Computed values

Within r²SCAN, SrCu2Ga [No. 166] is found to have a calculated band gap of 0.0 eV.

SrMg5Bi4 [No. 164] was studied in HSE06 + spin-orbit coupling, where its undoped Seebeck coefficient with scattering by density of states (900 K) equals -18 μV/K.